Simulation summary

| Compound | Space group | Theory | Remark | Result |
|---|---|---|---|---|
| Li4FeO5 | P-1, triclinic | r2SCAN meta-GGA | - | volume of the conventional unit cell (Z = 2) 165.8 Å³ |
| HfTa3Sb4 | R3, rhombohedral | HISS | - | volume of the conventional unit cell (hexagonal axes) 478.9 Å³; number of atoms in the cell 24 |
| In4P2AsSb | P-4m2, tetragonal | PET-OMAD-S (machine-learned potential) | - | volume of the conventional unit cell 225.8 Å³; number of atoms in the cell 8 |
| SnGeSe2 | R-3m, rhombohedral | DFT (PBE) | - | volume of the conventional unit cell (hexagonal axes) 302.4 Å³; number of formula units Z 3; volume per atom 25.20 Å³ |
| Mg2STe | P3m1, trigonal | DFT (PBEsol) | - | volume of the conventional unit cell 220.4 Å³; number of formula units Z 2 |
| K2Se3 | Cmc21, orthorhombic | DFT (PBE) | - | volume of the conventional unit cell 638.8 Å³; number of formula units Z 4 |
| Li2MgSiSe4 | I-4 | r2SCAN meta-GGA | - | volume of the conventional unit cell 380.5 Å³; number of atoms in the cell 16 |
| Ti2GaO | R3m, rhombohedral | DFT (PBEsol) | - | volume of the conventional unit cell (hexagonal axes) 150.2 Å³; number of atoms in the cell 12 |
| HfW2O8 | P-31c | r2SCAN+rVV10 | - | volume of the conventional unit cell 995.9 Å³; number of atoms in the cell 66; volume per atom 15.09 Å³ |
| CaCrOS | Cmc21, orthorhombic | HSE06 hybrid DFT | doubtful | volume of the conventional unit cell (Z = 4) 288.0 Å³; volume per atom 18.00 Å³ |
| Ga2BN2Sb | Cm, monoclinic | r2SCAN meta-GGA | - | volume of the conventional unit cell (Z = 2) 182.6 Å³ |
| Sr2CoSe4 | P21/c, monoclinic | r2SCAN meta-GGA | - | volume of the conventional unit cell 736.7 Å³; number of formula units Z 4 |
| SnSi2 | I-4m2, tetragonal | DFT (PBEsol) | - | volume of the conventional unit cell (12 atoms) 293.1 Å³ |
| MgTiRhIn | F-43m | optB88-vdW | - | volume of the conventional unit cell (Z = 4) 272.4 Å³; volume per atom 17.02 Å³ |
| HfAg5 | P4/mmm, tetragonal | r2SCAN meta-GGA | - | volume of the conventional unit cell (Z = 1) 107.8 Å³ |
| Si3C | R3m, rhombohedral | vdW-DF2 | - | volume of the conventional unit cell (hexagonal axes) 190.9 Å³; number of formula units Z 3 |
| ZrTiSi2 | Pmn21, orthorhombic | DFT (PBEsol) | - | volume of the conventional unit cell 128.5 Å³; number of formula units Z 2; volume per atom 16.07 Å³ |
| Mg2SiGeP4 | I-4, tetragonal | r2SCAN+rVV10 | - | volume of the conventional unit cell 340.8 Å³; number of atoms in the cell 16 |
| TlSe-type TlInTe2 | - | r2SCAN meta-GGA | - | volume of the conventional unit cell 545.6 Å³; number of formula units Z 4 |
| L12 Ni3Pd | Pm-3m, cubic | HSE06 hybrid DFT | - | volume of the conventional unit cell 51.01 Å³; number of formula units Z 1; volume per atom 12.75 Å³ |
| Ga2Al3As3Sb2 | Imm2, orthorhombic | PET-OMat-S (machine-learned potential) | - | volume of the conventional unit cell 523.8 Å³; number of formula units Z 2; volume per atom 26.19 Å³ |
| RbScS2 | R-3m, rhombohedral | PET-OMAD-S (machine-learned potential) | - | volume of the conventional unit cell (hexagonal axes, 12 atoms) 281.9 Å³; volume per atom 23.49 Å³ |
| In2GaP2Bi | P3m1, trigonal | PET-MAD-S 1.6 (machine-learned potential) | - | volume of the conventional unit cell (Z = 1) 165.6 Å³ |
| NaBaGe3Te | Cmcm, orthorhombic | r2SCAN+rVV10 | - | volume of the conventional unit cell 700.6 Å³; number of atoms in the cell 24 |